Simulation summary

Calculations on rhombohedral PbHfO$_{3}$ (lead hafnate) (space group R3c) with r2SCAN+rVV10 yield a cell volume (hexagonal axes) of 420.6 Å³, a number of atoms in the cell of 30 and a volume per atom of 14.02 Å³. With PBE+D3(BJ), we obtain for WAsBr (space group P-6m2) a volume of the unit cell of 114.9 Å³, a number of formula units Z of 2 and a volume per atom of 19.15 Å³. With DFT (PBEsol), we obtain for RhNi3 (space group Pm-3m) a volume of the unit cell (4 atoms) of 45.22 Å³ and a volume per atom of 11.30 Å³. With r2SCAN+rVV10, we obtain for monoclinic Rb$_{3}$HClF (space group P2$_{1}$/m) a unit cell volume (12 atoms) of 336.7 Å³. Calculations on TaRu5Al4 (space group P4/mmm) with r2SCAN meta-GGA yield a unit-cell volume of 139.2 Å³, a number of atoms in the cell of 10 and a volume per atom of 13.92 Å³. Calculations on Rh4Cu (space group R-3m) with r2SCAN meta-GGA yield a unit cell volume (hexagonal axes, Z = 3) of 200.5 Å³ and a volume per atom of 13.37 Å³. With PET-OMAD-S (machine-learned potential), we obtain for tetragonal MgAg$_{3}$ (space group I4/mmm) a unit cell volume (Z = 2) of 135.4 Å³. With MACE-MPA-0 (machine-learned potential), we obtain for hexagonal RuCo$_{3}$ (space group P-6m2) a unit cell volume (Z = 1) of 47.21 Å³ and a volume per atom of 11.80 Å³.